Simulation summary

CdZn3Pt4Hf4 in P-1, #2 by PET-OMat-S (machine-learned potential) -> cell volume 213.3 Å³, number of atoms in the cell 12
Ga3B3N4P2 in P3m1, #156 by rev-vdW-DF2 -> cell volume (Z = 1) 134.1 Å³, volume per atom 11.17 Å³
Al2Ga3As5 in I-4m2, #119 by DFT (r2SCAN) -> cell volume (20 atoms) 456.2 Å³
Ir2Hf5Sb in I4/mcm, #140 by DFT (r2SCAN) -> cell volume 655.4 Å³, number of formula units Z 4, volume per atom 20.48 Å³
Sc2CsF7 in Cmcm, #63 by r2SCAN+rVV10 -> cell volume 722.0 Å³, number of formula units Z 4
InPdY in F-43m, #216 by DFT (LDA) -> cell volume (Z = 4) 275.0 Å³
MgGdCsS3 in Cmcm, #63 by DFT (r2SCAN) -> cell volume 700.3 Å³, number of formula units Z 4, volume per atom 29.18 Å³
VAlGaInAs4 in Pm, #6 by optB86b-vdW -> cell volume 196.2 Å³, number of formula units Z 1
LiNb8O14 in Pbam by DFT (r2SCAN) -> cell volume 559.8 Å³, number of atoms in the cell 46
LuSbO2 in C2/m, #12 by SevenNet-0 (machine-learned potential) -> cell volume (Z = 2) 138.4 Å³
Cs2H2STe in Pm, #6 by hybrid DFT (HSE06) -> cell volume (6 atoms) 224.0 Å³, volume per atom 37.33 Å³
TaW3Mo2 in P4/mmm by EAM (force field) -> cell volume (Z = 1) 96.75 Å³
WGa2N4 in Cc, #9 by DFT (r2SCAN) -> cell volume (56 atoms) 777.8 Å³, volume per atom 13.89 Å³
calcium selenogallate in P-42m, #111 by hybrid DFT (HSE06) -> cell volume (Z = 1) 204.4 Å³
VTa2LuB8 in P6/mmm, #191 by DFT (r2SCAN) -> cell volume 109.8 Å³, number of atoms in the cell 12, volume per atom 9.150 Å³
Pb3Si in P-4m2, #115 by DFT (r2SCAN) -> cell volume (4 atoms) 142.6 Å³